Calculated properties

## Ga<sub>3</sub>AlNP<sub>3</sub> (space group Pmm2)
DFT (PBEsol) results
volume of the conventional unit cell: 141.6 Å³
number of formula units Z: 1

## Ti<sub>8</sub>PbGe<sub>3</sub> (space group Imm2)
hybrid DFT (HSE06) results
unit-cell volume (Z = 2): 390.1 Å³
volume per atom: 16.26 Å³